Computed values

r²SCAN predicts that Ti$_4$CoGa$_3$ (P4/mmm) has a ρλ product along the least favorable axis of 58.1 ×10⁻¹⁶ Ω m².
HSE predicts that Cs$_2$PtIClBr$_2$ (Pm) has a Debye temperature derived from elastic moduli of 101.0 K.
r2SCAN+rVV10 with HSE06 band edges predicts that orthorhombic W$_2$C(010)/orthorhombic Sr$_2$Si(100) (remark: this method failed a lab check: a barrier's change between two metals on one substrate) has an n-type barrier height of 0.209 eV and a p-type barrier height of 0.583 eV.
HSE06+D3 predicts that C$_3$ClN (P2$_1$/m) has a lowest optical-branch frequency at the BZ center (negative for an imaginary mode) of 33.57 cm^-1.
r²SCAN predicts that La2Ta12O33 (Cmmm) has a magnetic moment of 0.00 μB/atom.
HSE gives Cs$_2$Cu$_3$HgF$_{12}$ (C2/m) a theoretical spin-resolved band gap (one channel) of 1.90 eV.
HSE gives C$_{19}$H$_{14}$O$_3$ (P$\bar{1}$) a theoretical energy band gap of 3.19 eV.
r²SCAN gives Ca$_2$Hf$_7$O$_{16}$ (R$\bar{3}$) a theoretical energy band gap of 4.91 eV.
r2SCAN+rVV10 with HSE06 band edges gives an antifluorite lithium oxide (111)/hexagonal barium nickelate (10-10) heterostructure a valence band offset ΔE$_v$ (positive if lower in BaNiO$_3$) of 1.05 eV and a conduction band offset ΔE$_c$ (positive if lower in BaNiO$_3$) of 4.52 eV.
r2SCAN+rVV10 predicts that BaHgPaCl6 (P-31c) has a V$_{zz}$ at the Ba nucleus of 5.39 ×10²¹ V/m², an EFG asymmetry (Ba) of 0.00, an absolute value of eQV_zz/h at the barium nucleus of 30.7 MHz, a highest Ba NQR frequency of 15.4 MHz, a V$_{zz}$ at the Cl nucleus of 2.87 ×10²¹ V/m² and an EFG asymmetry (Cl) of 0.52.
r²SCAN gives Nb$_6$Co$_{16}$Si$_7$ (Fm$\bar{3}$m) a dν/dP of the highest-wavenumber mode of 3.5 cm-1/GPa, a mode gamma of the highest-energy phonon of 1.66, a min. Grüneisen γ (modes ≥ 50 cm-1) of 0.98 and an incompressibility of 228 GPa.
r2SCAN with HSE06 band edges gives a Cl substitutional on S in CuPt$_2$S$_4$ (P2/m) (Wyckoff position 2m at (0.25, 0, 0.76), chemical-potential limit giving the lowest defect formation energy) a midgap formation energy of 0.83 eV.
r²SCAN predicts that Ta$_2$Ru$_3$Pt$_3$ (Pmmm) has a n(Ta 5d) per atom summed over filled states of 3.8, a normalized first moment of the occupied Ta 5d projected density of states about E$_F$ of -3.48 eV, a n(Ru 4d) per atom summed over filled states of 7.3, a normalized first moment of the occupied Ru 4d projected density of states about E$_F$ of -2.70 eV, a n(Pt 5d) per atom summed over filled states of 8.8 and a normalized first moment of the occupied Pt 5d projected density of states about E$_F$ of -4.35 eV.
r²SCAN predicts that EuYRh$_2$B$_2$N$_2$ (P4mm) has a Eu 5d partial density of states at the Fermi level per eV per Eu atom of 0.13, a Eu 4f partial density of states at the Fermi level per eV per Eu atom of 2.75, an Y 4d partial density of states at the Fermi level per eV per Y atom of 0.16, a Rh 4d partial density of states at the Fermi level per eV per Rh atom of 0.35, a B 2p partial density of states at the Fermi level per eV per B atom of 0.15 and a N 2p partial density of states at the Fermi level per eV per N atom of 0.11.
r2SCAN+D3(BJ)-ATM gives C$_9$H$_6$FNO$_3$S (P$\bar{1}$) a formation energy of -0.29 eV/atom.
HSE predicts that CrTiSnO$_6$ (P4$_2$nm) has a high-frequency dielectric constant of 6.04, an index of refraction of 2.46, a birefringence Δn of 0.007, a normal-incidence reflectance below the band gap of 0.178 and an α$_e$ of 14.4 Å³ per formula unit.
r²SCAN predicts that LaNi$_4$Ir (Cmmm) has an average imaginary part of the interband relative permittivity (800–2500 nm) of 48.
GW (G0W0@r2SCAN) predicts that Ag$_2$CaGeS$_2$Se$_2$ (Fmm2) has a theoretical energy band gap of 2.17 eV.
PBE0-1/3 predicts that BaPtSe6 (P-1) has a theoretical energy band gap of 2.77 eV.
r²SCAN gives NdNiSn (Pnma) a critical temperature T$_c$ (Coulomb pseudopotential μ* = 0.10, 4f moments excluded) of 1.8 K and a critical temperature T$_c$ (Coulomb pseudopotential μ* = 0.16, 4f moments excluded) of 0.63 K.
r²SCAN predicts that TaPtAl (F$\bar{4}$3m) (remark: signs depend on the cell's orientation) has a d$_{14}$ of 3.3 pC/N.
r²SCAN predicts that Ac$_2$ReO$_5$ (I4/m) has a n(O 2p) per atom summed over filled states of 4.7 and an occupied O 2p band center relative to the valence band maximum of -3.23 eV.
diffusion Monte Carlo on cohesion (with LDA's fixed nodes) predicts that YAl$_3$O$_6$ (C2/c) has an E$_{coh}$ (DMC) of 6.64 eV/atom.
vdW-DF2 gives Cu2MoCl6 (R3) a magnetic moment of 0.22 μB/atom.
r²SCAN predicts that thorium orthosilicate (I4$_1$/amd) has a basal-plane hole effective mass of 1.1 m_0 and a hole effective mass along the c axis of 3.7 m_0.
HSE predicts that K$_3$TcO$_3$ (Cmcm) has a theoretical energy band gap of 3.15 eV.
r²SCAN gives the (0 0 1) surface plane of Sr$_{13}$Si$_{14}$O (C2/m) (terminated by half a layer of SrO over Si) a surface energy per unit area of 0.75 J/m^2.
r²SCAN predicts that LaMgAg$_2$Au$_4$ (R$\bar{3}$m) has a L* of 85, a CIELAB a* (+ red, − green) of 1, a CIELAB b* (+ yellow, − blue) of 3 and a colour coordinate C* (CIELAB) of 3.
r²SCAN predicts that Sr2Au3Ge (Pmm2) has an ε$_2$^inter(0.5 eV) of 19, an ε$_2$^inter(0.75 eV) of 15, an ε$_2$^inter(1 eV) of 22, an ε$_2$^inter(1.25 eV) of 26, an ε$_2$^inter(1.5 eV) of 18 and an ε$_2$^inter(2 eV) of 12.
r2SCAN+SOC gives MoCr2Ir5 (Fmm2) a magnetocrystalline anisotropy (MCA) of 0.12 meV per magnetic atom.
RPBE predicts that the (1 0 0) surface plane of LiNb$_6$O$_{12}$ (C2/c) has a non-dissociative N$_2$ adsorption energy with the RPBE functional of -1.56 eV.
r²SCAN gives a Cu substitutional on Zn in MgCd$_2$Zn$_2$O$_5$ (I$\bar{4}$m2) (1/10 substitution) a cell length a of 3.365 Å, a c-axis length of 23.70 Å, a mean dopant–neighbour distance over the 4 closest atoms of 1.972 Å and a ΔV$_{atom}$/V$_{atom}$ of -0.123 %.